Computed values

K2Cd6Sn3 (P-62m) by r2SCAN+rVV10 => elongation ratio of the Wulff shape 1.45, flatness of the equilibrium crystal habit 1, fractional area of the dominant set of symmetry-equivalent faces on the Wulff polyhedron 60 %, ⟨γ⟩_Wulff 0.52 J/m², energy of formation for a particle 5 nanometres in size -0.026 eV/atom, sphericity of the equilibrium crystal shape 0.92
monoclinic Na₃GdI₆ (C2, monoclinic) by r2SCAN+rVV10 => θCW -0.23 K
tetragonal Ti₂Ga₃ (P4/m, tetragonal) by r2SCAN => shear elastic modulus 78.7 GPa, elastic modulus 194 GPa, Poisson's ratio σ 0.23, theoretical density 6.54 g/cm^3, bulk modulus −V(∂P/∂V) 119 GPa, universal anisotropy factor AU 0.28
hexagonal LaSeF (P6₃/mmc, hexagonal), (101̄0) surface plane by r2SCAN => surface ionisation energy 5.24 eV
orthorhombic La₃Sb₂S (Fddd, orthorhombic) by r2SCAN+rVV10 => shear elastic modulus 36 GPa, elastic modulus 92 GPa
Ga4B3Sb7 (R3) by HSE06 => enthalpy of formation 0.09 eV/atom
Sr6NiAu2 (R-3) by r2SCAN => DOS at the Fermi level (SOC included) 0.58 per eV per atom
hexagonal ordered NdNiGe₀.₅Si₀.₅ (P6̄m2, hexagonal) by HSE06 => average volume per atom 19.7 Å³/atom
tetragonal MoCr₂Si (P4₂/mmc, tetragonal) by r2SCAN => largest local spin moment inside an integration sphere 1.85 μB
amorphous O₆₃.₆₄Zr₁₈.₁₈Al₁₈.₁₈, cobalt interstitial, mean over sites, Fermi level at the valence band's top, against fcc Co by r2SCAN (remark: the same calculation in HSE06 failed its lab check; a learned potential made the glass) => formation energy of the +4 charge state -3.17 eV, formation energy of the +3 charge state -3.47 eV, formation energy of the +2 charge state -2.69 eV, formation energy of the +1 charge state -0.37 eV, formation energy of the 0 charge state 2.99 eV
r-BS by rev-vdW-DF2 => average volume per atom 13.6 Å³/atom
rhombohedral Cs₂PbTa₆Cl₁₈ (R3̄, rhombohedral) by r2SCAN => mean Cs Bader volume 37.1 Å³, mean Pb Bader volume 24.9 Å³, mean Ta Bader volume 13.8 Å³, mean Cl Bader volume 28.6 Å³
rhombohedral ordered Sc₀.₅In₀.₅N (R3̄m, rhombohedral) by mTASK => directional harmonic mean hole mass ⟨1/mh*⟩⁻¹ 0.406 m_e
Ag4SeS (I41md) by r2SCAN+rVV10 shifted to the HSE06 gap => refractive index n (λ → ∞) 2.77, optical permittivity ε_opt 7.69, refractive index at 589 nm 3.19, birefringence in the long-wavelength limit 0.022, 589 nm birefringence 0.182, E_onset (direct absorption, α = 1/μm) 2.06 eV
monoclinic ordered Mg₀.₅Cd₀.₅S (C2/m, monoclinic) by r2SCAN => enthalpy of formation -1.18 eV/atom
triclinic C₁₁H₁₉Cl₂FeN₂PS (P1̄, triclinic) by HSE06 => computed band-gap energy 3.30 eV
tetragonal AmScSb (P4/nmm, tetragonal) by r2SCAN+rVV10 => real dielectric function ε1(633 nm) 6.2, optical dielectric constant (imaginary part, 633 nm) 8.7
K2TiF5 (Immm), (100) surface, 4.0 Å film by PBEsol => highest spin magnetic moment among all atomic sites 0.713 μB
hexagonal BaPt (P6₃/mmc, hexagonal), conduction-band electrons by r2SCAN with spin–orbit coupling (remark: The undoped crystal's own electrons and holes change the coefficient by 10 μV/K or more up to 10²¹ per cm³ at 300 K, up to 10²¹ at 600 K and up to 10²¹ at 900 K, and the second set's often at heavier doping and lower temperature too. Those values hang on the overlap, and on giving electrons and holes the same relaxation time. HSE06 gives these bands no gap) => thermoelectric power at 600 K and a carrier density of 1e+18 cm⁻³ -15 μV K⁻¹, thermoelectric power at 600 K and a carrier density of 1e+19 cm⁻³ -16 μV K⁻¹, thermoelectric power at 600 K and a carrier density of 1e+20 cm⁻³ -19 μV K⁻¹, thermoelectric power at 600 K and a carrier density of 1e+21 cm⁻³ -41 μV K⁻¹
monoclinic Cs₂Ho₂NpSe₆ (C2/m, monoclinic) by r2SCAN+rVV10 => total magnetic moment μ_tot excluding 4f electrons 0.00 μB per formula unit
orthorhombic CaAuZn₂ (Cmcm, orthorhombic), (010) surface plane, 9.9 Å film by HSE06 (remark: doubtful: it includes the strain energy of another functional's geometry) => specific surface energy 0.68 J/m²
rhombohedral ordered In₁.₅Al₀.₅O₃ (R3̄, rhombohedral) by PBEsol, with the gap widened to HSE06's => electronic dielectric constant with a scissor shift to the HSE06 band gap 3.9, static dielectric constant ε0 with a scissor correction to the HSE06 gap 10.9
tetragonal ordered Sn₀.₈Ge₀.₂Se (I4, tetragonal) by r2SCAN+rVV10 => me* 0.18 m_e
orthorhombic Ba₂CoNiN₂ (Pmmm, orthorhombic) by r2SCAN (remark: doubtful: it includes the strain energy of another functional's geometry) => enthalpy of formation -0.51 eV/atom